Simulation summary

Crystal & Symmetry & Method & Result \\
\hline
Hf$_4$VBi$_2$ & No. 140 & r2SCAN meta-GGA & plasma frequency 2.13 eV; root-mean-square Fermi velocity 2.26 ×10⁵ m/s; electrical resistivity times electron MFP 28.8 ×10⁻¹⁶ Ω m²; smallest principal plasma frequency 1.38 eV; ω$_p$,max 3.13 eV; ρ × λ (best axis) 12.8 ×10⁻¹⁶ Ω m² \\
Ag$_2$Ir$_3$O$_8$ & No. 12 & r2SCAN meta-GGA & plasma frequency 1.02 eV; root-mean-square Fermi velocity 1.16 ×10⁵ m/s; electrical resistivity times electron MFP 59.4 ×10⁻¹⁶ Ω m²; smallest principal plasma frequency 0.59 eV; ω$_p$,max 1.21 eV; ρ × λ (best axis) 44.5 ×10⁻¹⁶ Ω m² \\
Sr3Ir4Ge4 & Immm & r2SCAN meta-GGA & plasma frequency 2.95 eV; root-mean-square Fermi velocity 4.14 ×10⁵ m/s; electrical resistivity times electron MFP 25.6 ×10⁻¹⁶ Ω m²; smallest principal plasma frequency 2.16 eV; ω$_p$,max 4.06 eV; ρ × λ (best axis) 14.8 ×10⁻¹⁶ Ω m² \\
K$_6$NbP$_4$ & No. 186 & r2SCAN+rVV10 & plasma frequency 0.47 eV; root-mean-square Fermi velocity 0.51 ×10⁵ m/s; electrical resistivity times electron MFP 131 ×10⁻¹⁶ Ω m²; smallest principal plasma frequency 0.39 eV; ω$_p$,max 0.60 eV; ρ × λ (best axis) 81.0 ×10⁻¹⁶ Ω m² \\
ScZr$_4$ & No. 87 & r2SCAN meta-GGA & plasma frequency 4.23 eV; root-mean-square Fermi velocity 3.28 ×10⁵ m/s; electrical resistivity times electron MFP 9.68 ×10⁻¹⁶ Ω m²; smallest principal plasma frequency 4.21 eV; ω$_p$,max 4.28 eV; ρ × λ (best axis) 9.08 ×10⁻¹⁶ Ω m² \\
Y$_2$RhSi$_3$ & No. 191 & r2SCAN meta-GGA & plasma frequency 3.54 eV; root-mean-square Fermi velocity 4.75 ×10⁵ m/s; electrical resistivity times electron MFP 20.9 ×10⁻¹⁶ Ω m²; smallest principal plasma frequency 3.32 eV; ω$_p$,max 3.94 eV; ρ × λ (best axis) 15.5 ×10⁻¹⁶ Ω m² \\
Gd$_2$Mo$_2$C$_3$ & No. 12 & r2SCAN meta-GGA & plasma frequency 2.53 eV; root-mean-square Fermi velocity 4.15 ×10⁵ m/s; electrical resistivity times electron MFP 34.0 ×10⁻¹⁶ Ω m²; smallest principal plasma frequency 1.66 eV; ω$_p$,max 3.06 eV; ρ × λ (best axis) 25.0 ×10⁻¹⁶ Ω m² \\
Ca$_2$PdPt$_3$Ge$_4$ & No. 115 & r2SCAN meta-GGA & plasma frequency 4.74 eV; root-mean-square Fermi velocity 6.15 ×10⁵ m/s; electrical resistivity times electron MFP 13.8 ×10⁻¹⁶ Ω m²; smallest principal plasma frequency 2.52 eV; ω$_p$,max 5.53 eV; ρ × λ (best axis) 10.1 ×10⁻¹⁶ Ω m² \\
YScPd2 & P4/mmm & r2SCAN meta-GGA & plasma frequency 6.32 eV; root-mean-square Fermi velocity 7.09 ×10⁵ m/s; electrical resistivity times electron MFP 8.83 ×10⁻¹⁶ Ω m²; smallest principal plasma frequency 6.32 eV; ω$_p$,max 6.34 eV; ρ × λ (best axis) 8.67 ×10⁻¹⁶ Ω m² \\
ScTiGe & I4/mmm & r2SCAN meta-GGA & plasma frequency 2.81 eV; root-mean-square Fermi velocity 3.39 ×10⁵ m/s; electrical resistivity times electron MFP 22.2 ×10⁻¹⁶ Ω m²; smallest principal plasma frequency 2.37 eV; ω$_p$,max 3.01 eV; ρ × λ (best axis) 19.1 ×10⁻¹⁶ Ω m² \\
Sr2IrPdAl4 & Amm2 & r2SCAN meta-GGA & plasma frequency 3.87 eV; root-mean-square Fermi velocity 5.29 ×10⁵ m/s; electrical resistivity times electron MFP 18.6 ×10⁻¹⁶ Ω m²; smallest principal plasma frequency 2.90 eV; ω$_p$,max 4.60 eV; ρ × λ (best axis) 14.0 ×10⁻¹⁶ Ω m² \\
Hf$_4$CoGa$_3$ & No. 25 & r2SCAN meta-GGA & plasma frequency 2.52 eV; root-mean-square Fermi velocity 2.89 ×10⁵ m/s; electrical resistivity times electron MFP 24.4 ×10⁻¹⁶ Ω m²; smallest principal plasma frequency 1.70 eV; ω$_p$,max 3.26 eV; ρ × λ (best axis) 14.8 ×10⁻¹⁶ Ω m² \\
CaCu$_6$Sn$_2$ & No. 123 & r2SCAN meta-GGA & plasma frequency 5.57 eV; root-mean-square Fermi velocity 8.13 ×10⁵ m/s; electrical resistivity times electron MFP 13.4 ×10⁻¹⁶ Ω m²; smallest principal plasma frequency 5.13 eV; ω$_p$,max 5.77 eV; ρ × λ (best axis) 12.3 ×10⁻¹⁶ Ω m² \\
NbPt$_5$Al$_4$ & No. 47 & r2SCAN meta-GGA & plasma frequency 5.89 eV; root-mean-square Fermi velocity 7.06 ×10⁵ m/s; electrical resistivity times electron MFP 11.2 ×10⁻¹⁶ Ω m²; smallest principal plasma frequency 4.95 eV; ω$_p$,max 7.30 eV; ρ × λ (best axis) 7.64 ×10⁻¹⁶ Ω m² \\
shandite Co$_3$Sn$_2$S$_2$ & - & r2SCAN meta-GGA & plasma frequency 1.32 eV; root-mean-square Fermi velocity 2.08 ×10⁵ m/s; electrical resistivity times electron MFP 65.4 ×10⁻¹⁶ Ω m²; smallest principal plasma frequency 1.31 eV; ω$_p$,max 1.33 eV; ρ × λ (best axis) 64.2 ×10⁻¹⁶ Ω m² \\
La2Ni12Si7 & P-6 & r2SCAN meta-GGA & plasma frequency 2.26 eV; root-mean-square Fermi velocity 2.58 ×10⁵ m/s; electrical resistivity times electron MFP 26.1 ×10⁻¹⁶ Ω m²; smallest principal plasma frequency 1.35 eV; ω$_p$,max 3.41 eV; ρ × λ (best axis) 11.9 ×10⁻¹⁶ Ω m² \\
SnTe2 & Pbca & r2SCAN+rVV10 & plasma frequency 1.34 eV; root-mean-square Fermi velocity 3.84 ×10⁵ m/s; electrical resistivity times electron MFP 119 ×10⁻¹⁶ Ω m²; smallest principal plasma frequency 1.33 eV; ω$_p$,max 1.36 eV; ρ × λ (best axis) 117 ×10⁻¹⁶ Ω m² \\
Ca$_2$MgZn$_3$Si$_4$ & No. 115 & r2SCAN meta-GGA & plasma frequency 4.71 eV; root-mean-square Fermi velocity 9.18 ×10⁵ m/s; electrical resistivity times electron MFP 23.1 ×10⁻¹⁶ Ω m²; smallest principal plasma frequency 1.62 eV; ω$_p$,max 5.65 eV; ρ × λ (best axis) 16.5 ×10⁻¹⁶ Ω m² \\
BaMgAu$_2$Al$_2$ & No. 164 & r2SCAN meta-GGA & plasma frequency 5.04 eV; root-mean-square Fermi velocity 8.05 ×10⁵ m/s; electrical resistivity times electron MFP 16.8 ×10⁻¹⁶ Ω m²; smallest principal plasma frequency 1.12 eV; ω$_p$,max 6.13 eV; ρ × λ (best axis) 11.5 ×10⁻¹⁶ Ω m² \\
LaMg$_2$InGe & No. 107 & r2SCAN meta-GGA & plasma frequency 3.57 eV; root-mean-square Fermi velocity 5.47 ×10⁵ m/s; electrical resistivity times electron MFP 22.7 ×10⁻¹⁶ Ω m²; smallest principal plasma frequency 3.32 eV; ω$_p$,max 4.03 eV; ρ × λ (best axis) 17.8 ×10⁻¹⁶ Ω m² \\
NaTcH2Cl8 & C2/m & r2SCAN+rVV10 & plasma frequency 0.74 eV; root-mean-square Fermi velocity 1.27 ×10⁵ m/s; electrical resistivity times electron MFP 127 ×10⁻¹⁶ Ω m²; smallest principal plasma frequency 0.16 eV; ω$_p$,max 1.06 eV; ρ × λ (best axis) 71.1 ×10⁻¹⁶ Ω m² \\
MgAgAu$_{14}$ & No. 123 & r2SCAN meta-GGA & plasma frequency 7.30 eV; root-mean-square Fermi velocity 11.4 ×10⁵ m/s; electrical resistivity times electron MFP 10.9 ×10⁻¹⁶ Ω m²; smallest principal plasma frequency 7.29 eV; ω$_p$,max 7.33 eV; ρ × λ (best axis) 10.8 ×10⁻¹⁶ Ω m² \\
VPN$_3$ & No. 38 & r2SCAN meta-GGA & plasma frequency 1.43 eV; root-mean-square Fermi velocity 2.66 ×10⁵ m/s; electrical resistivity times electron MFP 65.8 ×10⁻¹⁶ Ω m²; smallest principal plasma frequency 0.55 eV; ω$_p$,max 2.08 eV; ρ × λ (best axis) 33.2 ×10⁻¹⁶ Ω m² \\
LaCoSiN & No. 129 & r2SCAN meta-GGA & plasma frequency 3.41 eV; root-mean-square Fermi velocity 4.35 ×10⁵ m/s; electrical resistivity times electron MFP 19.2 ×10⁻¹⁶ Ω m²; smallest principal plasma frequency 3.31 eV; ω$_p$,max 3.59 eV; ρ × λ (best axis) 18.0 ×10⁻¹⁶ Ω m² \\
Ba2TaNbO6 & Fm-3m & r2SCAN meta-GGA & plasma frequency 4.20 eV; root-mean-square Fermi velocity 5.66 ×10⁵ m/s; electrical resistivity times electron MFP 16.3 ×10⁻¹⁶ Ω m² \\
Ba8NiAu2 & C2/m & r2SCAN meta-GGA & plasma frequency 1.60 eV; root-mean-square Fermi velocity 2.34 ×10⁵ m/s; electrical resistivity times electron MFP 48.8 ×10⁻¹⁶ Ω m²; smallest principal plasma frequency 1.47 eV; ω$_p$,max 1.80 eV; ρ × λ (best axis) 40.0 ×10⁻¹⁶ Ω m² \\
Cu$_5$Au$_2$ & No. 12 & r2SCAN meta-GGA & plasma frequency 7.98 eV; root-mean-square Fermi velocity 10.8 ×10⁵ m/s; electrical resistivity times electron MFP 8.47 ×10⁻¹⁶ Ω m²; smallest principal plasma frequency 7.80 eV; ω$_p$,max 8.11 eV; ρ × λ (best axis) 8.10 ×10⁻¹⁶ Ω m² \\
Ca2Pt4CuSb3 & P-4m2 & r2SCAN meta-GGA & plasma frequency 4.26 eV; root-mean-square Fermi velocity 6.11 ×10⁵ m/s; electrical resistivity times electron MFP 17.2 ×10⁻¹⁶ Ω m²; smallest principal plasma frequency 3.29 eV; ω$_p$,max 4.66 eV; ρ × λ (best axis) 14.4 ×10⁻¹⁶ Ω m² \\
Mg$_8$Pd$_2$Zn & No. 8 & r2SCAN meta-GGA & plasma frequency 5.68 eV; root-mean-square Fermi velocity 8.48 ×10⁵ m/s; electrical resistivity times electron MFP 13.7 ×10⁻¹⁶ Ω m²; smallest principal plasma frequency 4.95 eV; ω$_p$,max 6.02 eV; ρ × λ (best axis) 12.0 ×10⁻¹⁶ Ω m² \\
AcMg4In2 & R-3m & r2SCAN meta-GGA & plasma frequency 4.05 eV; root-mean-square Fermi velocity 7.05 ×10⁵ m/s; electrical resistivity times electron MFP 21.9 ×10⁻¹⁶ Ω m²; smallest principal plasma frequency 3.57 eV; ω$_p$,max 4.26 eV; ρ × λ (best axis) 20.4 ×10⁻¹⁶ Ω m² \\
Ti$_2$Sb & No. 62 & r2SCAN meta-GGA & plasma frequency 2.66 eV; root-mean-square Fermi velocity 2.66 ×10⁵ m/s; electrical resistivity times electron MFP 19.4 ×10⁻¹⁶ Ω m²; smallest principal plasma frequency 2.31 eV; ω$_p$,max 3.13 eV; ρ × λ (best axis) 13.5 ×10⁻¹⁶ Ω m² \\
Ni$_{15}$CuGe$_4$ & No. 123 & r2SCAN meta-GGA & plasma frequency 2.34 eV; root-mean-square Fermi velocity 1.80 ×10⁵ m/s; electrical resistivity times electron MFP 19.7 ×10⁻¹⁶ Ω m²; smallest principal plasma frequency 1.60 eV; ω$_p$,max 2.63 eV; ρ × λ (best axis) 15.5 ×10⁻¹⁶ Ω m² \\